SrZnPF (P4/nmm, no. 129) | PBEsol | mean relative phonon linewidth at 300 K (BTE, PBEsol) 2.1 % | phonon thermal conductivity κph in the direction of poorest heat conduction at 300 K calculated with PBEsol 4.30 W m-1 K-1 | lattice thermal conductivity anisotropy ratio (max/min) at 300 K in PBEsol 1.5 | lattice thermal conductivity along the most conductive direction at 300 K from the Boltzmann transport equation with PBEsol 6.52 W m-1 K-1 | MFP above which phonons contribute half of κL at 300 K from the Boltzmann transport equation with PBEsol 29.6 nm | average lattice thermal conductivity of the isotopically pure crystal at 300 K (BTE, PBEsol) 5.86 W m-1 K-1